r2SCAN+rVV10 with HSE06 band edges run on Au3NbTe4 [P-43m, cubic], substitutional Dy impurity at the Au site finished: zero phonon line (hole capture at charge 0) = 0.80 eV, relaxation energy (hole capture at charge 0) = 0.13 eV, mean phonon energy (hole capture at charge 0) = 11 meV, lower bound on the Huang Rhys factor (hole capture at charge 0) = 11.5, classical barrier to nonradiative capture (hole capture at charge 0) = 0.85 eV, emission peak if radiative (hole capture at charge 0) = 0.67 eV
r2SCAN with HSE06 band edges run on SrWO4 (strontium tungstate) [P4/nbm], Li at the Sr position (LiSr) finished: zero phonon line (electron capture at charge 0) = 3.85 eV, relaxation energy (electron capture at charge 0) = 1.47 eV, mean phonon energy (electron capture at charge 0) = 62 meV, classical barrier to nonradiative capture (electron capture at charge 0) = 0.96 eV, emission peak if radiative (electron capture at charge 0) = 2.38 eV, emission width at 300 K (electron capture at charge 0) = 0.78 eV
r2SCAN with HSE06 band edges run on double perovskite ScCa2SbO6, Fe at the Sc position (FeSc) (remark: further charges may be stable) finished: zero phonon line (hole capture at charge -1) = 3.85 eV, relaxation energy (hole capture at charge -1) = 0.84 eV, mean phonon energy (hole capture at charge -1) = 76 meV, lower bound on the Huang Rhys factor (hole capture at charge -1) = 11.0, classical barrier to nonradiative capture (hole capture at charge -1) = 2.71 eV, emission peak if radiative (hole capture at charge -1) = 3.02 eV
r2SCAN with HSE06 band edges run on Ho2Si4CN6 [P21/c], Si vacancy, site 4e at 0.18 0.23 0.66 (remark: further charges may be stable) finished: zero phonon line (electron capture at charge -2) = 2.35 eV, relaxation energy (electron capture at charge -2) = 0.77 eV, mean phonon energy (electron capture at charge -2) = 59 meV, lower bound on the Huang Rhys factor (electron capture at charge -2) = 13.0, classical barrier to nonradiative capture (electron capture at charge -2) = 0.82 eV, emission peak if radiative (electron capture at charge -2) = 1.59 eV
r2SCAN+rVV10 with HSE06 band edges run on alpha-titanium nitride bromide, Ti self-interstitial (Ti_i) (remark: further charges may be stable) finished: zero phonon line (hole capture at charge +3) = 1.20 eV, relaxation energy (hole capture at charge +3) = 0.55 eV, mean phonon energy (hole capture at charge +3) = 50 meV, lower bound on the Huang Rhys factor (hole capture at charge +3) = 11.0, emission peak if radiative (hole capture at charge +3) = 0.65 eV
DD-RSH-CAM run on 2H-tungsten disulphide [P63/mmc], Sn at the S position (SnS) finished: zero phonon line (electron capture at charge 0) = 0.90 eV, relaxation energy (electron capture at charge 0) = 0.15 eV, mean phonon energy (electron capture at charge 0) = 21 meV, lower bound on the Huang Rhys factor (electron capture at charge 0) = 7.0, classical barrier to nonradiative capture (electron capture at charge 0) = 0.95 eV, emission peak if radiative (electron capture at charge 0) = 0.75 eV
r2SCAN with HSE06 band edges run on CaIn2S4 (calcium indium sulfide) [Cccm], Ni at the In position (NiIn) finished: zero phonon line (electron capture at charge 0) = 2.02 eV, relaxation energy (electron capture at charge 0) = 0.49 eV, mean phonon energy (electron capture at charge 0) = 30 meV, lower bound on the Huang Rhys factor (electron capture at charge 0) = 16.7, classical barrier to nonradiative capture (electron capture at charge 0) = 1.18 eV, emission peak if radiative (electron capture at charge 0) = 1.53 eV
r2SCAN with HSE06 band edges run on AlCu2BS4 [I-4], S vacancy (VS) finished: zero phonon line (hole capture at charge -1) = 2.31 eV, relaxation energy (hole capture at charge -1) = 0.27 eV, mean phonon energy (hole capture at charge -1) = 44 meV, lower bound on the Huang Rhys factor (hole capture at charge -1) = 6.0, classical barrier to nonradiative capture (hole capture at charge -1) = 3.93 eV, emission peak if radiative (hole capture at charge -1) = 2.05 eV